{"formula": "ordered Hf₀.₅Zr₀.₅O₂", "sg": "Pc, monoclinic", "case": "complex of Sc substituting for Hf and Y substituting for Zr (Sc_Hf–Y_Zr), ordered alloy", "xc": "PBE0", "remark": "the host may rearrange around Sc_Hf–Y_Zr(+1)", "(1+/0) donor level above the valence band [eV]": 1.10}
{"formula": "Mo₃Y₂O₁₂", "sg": "Pba2, orthorhombic", "case": "Co substituting for Mo (Co_Mo), 4c (0.2, 0.51, 0.09)", "xc": "HSE06", "remark": "further charges may be stable", "(1+/0) donor level above the valence band [eV]": 0.90, "(1+/0) donor level below the conduction band [eV]": 4.13, "(0/1−) acceptor level above the valence band [eV]": 1.71, "(0/1−) acceptor level below the conduction band [eV]": 3.32, "(1−/2−) double acceptor level above the valence band [eV]": 2.59, "(1−/2−) double acceptor level below the conduction band [eV]": 2.45}
{"formula": "RhSr₂SbO₆", "sg": "P2₁/c, monoclinic", "case": "La substituting for Sr (La_Sr)", "xc": "HSE06", "(1+/0) donor level above the valence band [eV]": 1.93, "(1+/0) donor level below the conduction band [eV]": 0.10}
{"formula": "scheelite-type YVO4", "sg": "I41/a", "case": "Mg on Y's site", "xc": "r2SCAN with HSE06 band edges", "remark": "further charges may be stable", "(0/1−) acceptor level above the valence band [eV]": 0.75, "(0/1−) acceptor level below the conduction band [eV]": 3.65}
{"formula": "orthorhombic PbO", "case": "Pm substituting for Pb (Pm_Pb)", "xc": "r2SCAN+rVV10 with HSE06 band edges", "remark": "4f levels left out", "(1+/0) donor level above the valence band [eV]": 2.95, "(1+/0) donor level below the conduction band [eV]": 0.00}
{"formula": "BaZrO3", "sg": "R-3c", "case": "interstitial Zr", "xc": "HSE06", "(4+/3+) transition level above the valence band [eV]": 3.56, "(4+/3+) transition level below the conduction band [eV]": 1.15, "(3+/1+) transition level above the valence band [eV]": 3.98, "(3+/1+) transition level below the conduction band [eV]": 0.72, "(1+/0) donor level above the valence band [eV]": 4.14, "(1+/0) donor level below the conduction band [eV]": 0.56}
{"formula": "VScTe₂O₈", "sg": "P2₁/c, monoclinic", "case": "vanadium antisite on the Te site, 4e Wyckoff site, (x, y, z) = (0.35, 0.74, 0.28)", "xc": "HSE06", "(1+/0) donor level above the valence band [eV]": 1.54, "(1+/0) donor level below the conduction band [eV]": 2.46, "(0/1−) acceptor level above the valence band [eV]": 2.89, "(0/1−) acceptor level below the conduction band [eV]": 1.11}
{"formula": "m-ZrO₂", "case": "complex of Al substituting for Zr and Cl substituting for O (Al_Zr–Cl_O)", "xc": "HSE06", "(0/1−) acceptor level above the valence band [eV]": 5.08, "(0/1−) acceptor level below the conduction band [eV]": 0.13}
{"formula": "cubic Sc2O3", "sg": "Ia-3", "case": "Mg on Sc's site next to Mg on Sc's site", "xc": "PBE0", "remark": "the host may rearrange around Mg_Sc–Mg_Sc(+2); the host may rearrange around Mg_Sc–Mg_Sc(+1)", "(2+/1+) double donor level above the valence band [eV]": 0.62}
{"formula": "RbI₃", "sg": "Pnma, orthorhombic", "case": "interstitial H (Hᵢ)", "xc": "HSE06", "remark": "further charges may be stable", "(1+/1−) transition level above the valence band [eV]": 1.21, "(1+/1−) transition level below the conduction band [eV]": 1.37}
{"formula": "2H-WS2", "sg": "P63/mmc", "case": "interstitial Cl", "xc": "HSE06", "(1+/1−) transition level above the valence band [eV]": 0.45, "(1+/1−) transition level below the conduction band [eV]": 1.13}
{"formula": "YB₃H₁₂", "sg": "Fm3̄c, cubic", "case": "Ge substituting for B (Ge_B)", "xc": "r2SCAN with HSE06 band edges", "(1+/0) donor level above the valence band [eV]": 4.69, "(1+/0) donor level below the conduction band [eV]": 1.20, "(0/1−) acceptor level above the valence band [eV]": 4.70, "(0/1−) acceptor level below the conduction band [eV]": 1.19}
{"formula": "Sr2InTaO6", "sg": "C2/m", "case": "Co on Ta's site", "xc": "HSE06", "(3+/0) transition level above the valence band [eV]": 0.80, "(3+/0) transition level below the conduction band [eV]": 4.92, "(0/1−) acceptor level above the valence band [eV]": 1.11, "(0/1−) acceptor level below the conduction band [eV]": 4.61, "(1−/2−) double acceptor level above the valence band [eV]": 2.04, "(1−/2−) double acceptor level below the conduction band [eV]": 3.68}
{"formula": "trigonal NbLiO₃", "case": "Cl substituting for O (Cl_O)", "xc": "HSE06", "remark": "further charges may be stable", "(1+/0) donor level above the valence band [eV]": 4.30, "(1+/0) donor level below the conduction band [eV]": 0.82}
{"formula": "Al4SbAs3", "sg": "P-43m", "case": "As on Al's site", "xc": "HSE06", "(2+/1+) double donor level above the valence band [eV]": 0.48, "(2+/1+) double donor level below the conduction band [eV]": 0.87, "(1+/0) donor level above the valence band [eV]": 0.89, "(1+/0) donor level below the conduction band [eV]": 0.47}
{"formula": "LiBeN", "sg": "P21/c", "case": "interstitial H", "xc": "DD-RSH-CAM", "(1+/1−) transition level above the valence band [eV]": 3.07, "(1+/1−) transition level below the conduction band [eV]": 1.89}
{"formula": "Mg2PN3", "sg": "Cmc21", "case": "V on Mg's site", "xc": "r2SCAN with HSE06 band edges", "(0/1−) acceptor level above the valence band [eV]": 4.11, "(0/1−) acceptor level below the conduction band [eV]": 0.95}
{"formula": "ε-Bi₂O₃", "sg": "Pccn, orthorhombic", "case": "interstitial O (Oᵢ)", "xc": "HSE06", "(2+/1+) double donor level above the valence band [eV]": 0.56, "(2+/1+) double donor level below the conduction band [eV]": 2.72, "(1+/0) donor level above the valence band [eV]": 0.86, "(1+/0) donor level below the conduction band [eV]": 2.42, "(0/1−) acceptor level above the valence band [eV]": 1.23, "(0/1−) acceptor level below the conduction band [eV]": 2.04}
{"formula": "perovskite InBiO₃", "sg": "Pna2₁, orthorhombic", "case": "interstitial In (Inᵢ)", "xc": "r2SCAN with HSE06 band edges", "remark": "further charges may be stable", "(3+/1+) transition level above the valence band [eV]": 2.60, "(3+/1+) transition level below the conduction band [eV]": 1.58}
{"formula": "NbGaO₄", "sg": "C2/m, monoclinic", "case": "Nb vacancy defect (Vac_Nb)", "xc": "r2SCAN with HSE06 band edges", "remark": "further charges may be stable", "(3+/0) transition level above the valence band [eV]": 1.16, "(3+/0) transition level below the conduction band [eV]": 3.96, "(0/1−) acceptor level above the valence band [eV]": 2.08, "(0/1−) acceptor level below the conduction band [eV]": 3.04, "(1−/2−) double acceptor level above the valence band [eV]": 2.89, "(1−/2−) double acceptor level below the conduction band [eV]": 2.23}
{"formula": "low quartz (SiO₂)", "case": "complex of Ga substituting for Si and Hf substituting for Si (Ga_Si–Hf_Si)", "xc": "HSE06", "remark": "Ga_Si–Hf_Si(+1) has rearranged away from the named sites; Ga_Si–Hf_Si(0) has rearranged away from the named sites; the host may rearrange around Ga_Si–Hf_Si(+1)", "(1+/0) donor level above the valence band [eV]": 0.19, "(1+/0) donor level below the conduction band [eV]": 7.59}
{"formula": "PdDy₂BaO₅", "sg": "P4/mbm, tetragonal", "case": "N substituting for O (N_O), 8k site at (0.36, 0.86, 0.26)", "xc": "DD-RSH-CAM", "remark": "4f levels left out", "(1+/0) donor level above the valence band [eV]": 1.49, "(1+/0) donor level below the conduction band [eV]": 3.64, "(0/1−) acceptor level above the valence band [eV]": 2.31, "(0/1−) acceptor level below the conduction band [eV]": 2.82}
{"formula": "wurtz-stannite ZnCu₂SiS₄", "case": "Zn antisite on the Si site (Zn_Si)", "xc": "r2SCAN with HSE06 band edges", "(0/1−) acceptor level above the valence band [eV]": 0.18, "(0/1−) acceptor level below the conduction band [eV]": 2.49, "(1−/2−) double acceptor level above the valence band [eV]": 0.60, "(1−/2−) double acceptor level below the conduction band [eV]": 2.07}
{"formula": "CuLaS₂", "sg": "P2₁/c, monoclinic", "case": "interstitial H (Hᵢ)", "xc": "HSE06", "(1+/1−) transition level above the valence band [eV]": 1.20, "(1+/1−) transition level below the conduction band [eV]": 0.99}
{"formula": "CdHoCsTe₃", "sg": "Cmcm, orthorhombic", "case": "Zr substituting for Ho (Zr_Ho)", "xc": "r2SCAN+rVV10 with HSE06 band edges", "remark": "4f levels left out", "(1+/0) donor level above the valence band [eV]": 1.15, "(1+/0) donor level below the conduction band [eV]": 1.04, "(0/1−) acceptor level above the valence band [eV]": 1.91, "(0/1−) acceptor level below the conduction band [eV]": 0.28}
{"formula": "TaAlO₄", "sg": "I4₁md, tetragonal", "case": "N substituting for O (N_O), site multiplicity 8, Wyckoff letter b, coordinates 0, 0.19, 0.76", "xc": "HSE06", "remark": "further charges may be stable", "(0/1−) acceptor level above the valence band [eV]": 1.58, "(0/1−) acceptor level below the conduction band [eV]": 2.70}
{"formula": "Sr6CaZr(BO3)6", "sg": "R-3", "case": "Ho on Ca's site", "xc": "r2SCAN with HSE06 band edges", "remark": "further charges may be stable; 4f levels left out", "(1+/0) donor level above the valence band [eV]": 4.57, "(1+/0) donor level below the conduction band [eV]": 1.51}
{"formula": "CuAl3As2Se2", "sg": "P-4m2", "case": "As on Se's site", "xc": "r2SCAN with HSE06 band edges", "(0/1−) acceptor level above the valence band [eV]": 0.43, "(0/1−) acceptor level below the conduction band [eV]": 1.59}
{"formula": "Al₄CO₄", "sg": "Cmc2₁, orthorhombic", "case": "Mg substituting for Al (Mg_Al), crystallographic site 4a located at 0, 0.06, 0", "xc": "r2SCAN with HSE06 band edges", "remark": "further charges may be stable", "(0/1−) acceptor level above the valence band [eV]": 2.60, "(0/1−) acceptor level below the conduction band [eV]": 2.58}
{"formula": "SrBi2O6", "sg": "P-31m", "case": "F on O's site", "xc": "HSE06", "remark": "further charges may be stable", "(1+/1−) transition level above the valence band [eV]": 2.69, "(1+/1−) transition level below the conduction band [eV]": 0.08}
{"formula": "ZnCd₂MgTe₄", "sg": "I4̄, tetragonal", "case": "Tm substituting for Cd (Tm_Cd), 2c (0, 0.5, 0.25)", "xc": "r2SCAN+rVV10 with HSE06 band edges", "remark": "further charges may be stable; 4f levels left out", "(1+/1−) transition level above the valence band [eV]": 2.11, "(1+/1−) transition level below the conduction band [eV]": 0.03}
{"formula": "Ag2InGaTe4", "sg": "I-4", "case": "V on Ga's site", "xc": "HSE06", "(0/1−) acceptor level above the valence band [eV]": 0.93, "(0/1−) acceptor level below the conduction band [eV]": 0.20}